DFT results

crystal & symmetry & theory & result \\
\hline
tetragonal HfCo4Al8 & #139 & r2SCAN & energy above hull 42 meV/atom; cohesive energy 4.60 eV/atom; states at Fermi level 0.49 per eV per atom; unenhanced Sommerfeld coefficient 15.1 mJ/(mol K²); density 5.99 g/cm³; formation energy with spin-orbit coupling -0.443 eV/atom \\
orthorhombic Sc6InS4 & #63 & r2SCAN & energy above hull 0.0 meV/atom; cohesive energy 5.17 eV/atom; states at Fermi level 0.53 per eV per atom; unenhanced Sommerfeld coefficient 13.8 mJ/(mol K²); density 3.98 g/cm³ \\
rhombohedral Tl2AgTeO6 & #146 & r2SCAN & energy above hull 74 meV/atom; cohesive energy 3.41 eV/atom; states at Fermi level 0.22 per eV per atom; unenhanced Sommerfeld coefficient 5.1 mJ/(mol K²); density 8.45 g/cm³; formation energy with spin-orbit coupling -0.748 eV/atom \\
Co2NiIr2 & P-1 & r2SCAN & energy above hull 42 meV/atom; cohesive energy 5.64 eV/atom; states at Fermi level 0.96 per eV per atom; unenhanced Sommerfeld coefficient 11.30 mJ/(mol K²); density 15.13 g/cm³; formation energy with spin-orbit coupling 0.021 eV/atom \\